Within MACE-MPA-0 (machine-learned potential), LuAgO (P4/nmm) is found to have a unit cell volume (6 atoms) of 104.7 Å³.